According to DFT (PBEsol), tetragonal TaPt (P4/nmm) has an elastic stiffness c13 of 190.8 GPa, an elastic stiffness c33 of 371.8 GPa, an elastic stiffness c44 of 134.8 GPa and a νH of 0.343.
At the HSE06 hybrid DFT level, tetragonal Mg2AgInSe4 (I-42m) shows an elastic stiffness c13 of 41.94 GPa, an elastic stiffness c33 of 58.53 GPa, an elastic stiffness c44 of 22.90 GPa, a νH of 0.351, a longitudinal wave velocity of the polycrystalline aggregate of 3.952 km s⁻¹ and a speed of sound (shear waves, polycrystal) of 1.894 km s⁻¹.
According to DFT (PBEsol), tetragonal ordered Mg0.2Cd0.8Te (I-4) has an elastic stiffness c13 of 34.67 GPa, an elastic stiffness c33 of 51.01 GPa, an elastic stiffness c44 of 18.88 GPa, a νH of 0.349, a longitudinal wave velocity of the polycrystalline aggregate of 3.271 km s⁻¹ and a speed of sound (shear waves, polycrystal) of 1.577 km s⁻¹.
According to HSE06 hybrid DFT, trigonal LaAuCdSb2 (P3m1) has an elastic stiffness c13 of 33.20 GPa, an elastic stiffness c33 of 71.42 GPa, an elastic stiffness c44 of 17.62 GPa, a νH of 0.295, a longitudinal wave velocity of the polycrystalline aggregate of 3.405 km s⁻¹ and a speed of sound (shear waves, polycrystal) of 1.835 km s⁻¹.
When MnGeN2 (phase not stated) is measured, the ordered moment is 4.8 μB (for Mn, 4.2 K). At the r2SCAN meta-GGA level, MnGeN2 (P63/mmc) shows an elastic stiffness c13 of 111.5 GPa, an elastic stiffness c33 of 596.1 GPa, an elastic stiffness c44 of 122.7 GPa, a largest local spin magnetic moment μ_spin of 2.694 μB, a νH of 0.239 and a longitudinal wave velocity of the polycrystalline aggregate of 7.672 km s⁻¹.
According to DFT (PBEsol), hexagonal ZrAuCu (P-6m2) has an elastic stiffness c13 of 102.2 GPa, an elastic stiffness c33 of 182.8 GPa, an elastic stiffness c44 of 48.92 GPa, an intraband plasma frequency ωp (isotropic average) of 5.128 eV, an in-plane Drude plasma frequency of 4.698 eV and an unscreened plasma frequency along c of 5.894 eV.
According to DFT (PBEsol), IrNi (I41/amd) has an elastic stiffness c13 of 237.1 GPa, an elastic stiffness c33 of 505.9 GPa, an elastic stiffness c44 of 187.6 GPa, a νH of 0.295, a longitudinal wave velocity of the polycrystalline aggregate of 5.500 km s⁻¹ and a speed of sound (shear waves, polycrystal) of 2.965 km s⁻¹.
At the r2SCAN meta-GGA level, rhombohedral PbSc2SnO6 (R3) shows an elastic stiffness c13 of 94.94 GPa, an elastic stiffness c33 of 205.4 GPa, an elastic stiffness c44 of 57.43 GPa, a νH of 0.318, a longitudinal wave velocity of the polycrystalline aggregate of 6.002 km s⁻¹ and a speed of sound (shear waves, polycrystal) of 3.104 km s⁻¹.
At the DFT (PBEsol) level, tetragonal VRuCu2 (P4/mmm) shows an elastic stiffness c13 of 165.1 GPa, an elastic stiffness c33 of 296.7 GPa, an elastic stiffness c44 of 126.1 GPa and a νH of 0.346.
According to DFT-LDA, TaAl (P-6m2) has an elastic stiffness c13 of 84.84 GPa, an elastic stiffness c33 of 336.0 GPa, an elastic stiffness c44 of 102.4 GPa, a νH of 0.270, a longitudinal wave velocity of the polycrystalline aggregate of 5.289 km s⁻¹ and a speed of sound (shear waves, polycrystal) of 2.970 km s⁻¹.
According to r2SCAN meta-GGA, Ca2MgO3 (P-3m1) has an elastic stiffness c13 of 68.51 GPa, an elastic stiffness c33 of 263.8 GPa, an elastic stiffness c44 of 89.85 GPa, a νH of 0.236, a longitudinal wave velocity of the polycrystalline aggregate of 8.360 km s⁻¹ and a speed of sound (shear waves, polycrystal) of 4.916 km s⁻¹.
According to r2SCAN meta-GGA, trigonal SnHgS2 (P-3m1) has an elastic stiffness c13 of 5.42 GPa, an elastic stiffness c33 of 18.79 GPa, an elastic stiffness c44 of 4.41 GPa and a νH of 0.251.
At the PBEsol+D3(BJ) level, NaAlS2 (P-3m1) shows an elastic stiffness c13 of 24.20 GPa, an elastic stiffness c33 of 127.9 GPa, an elastic stiffness c44 of 36.55 GPa, a νH of 0.224, a longitudinal wave velocity of the polycrystalline aggregate of 6.855 km s⁻¹ and a speed of sound (shear waves, polycrystal) of 4.089 km s⁻¹.
According to DFT (PBEsol), rhombohedral BaCuZnAl (R3m) has an elastic stiffness c13 of 17.23 GPa, an elastic stiffness c33 of 79.34 GPa, an elastic stiffness c44 of 9.89 GPa, an intraband plasma frequency ωp (isotropic average) of 4.494 eV, an in-plane Drude plasma frequency of 4.997 eV and an unscreened plasma frequency along c of 3.265 eV.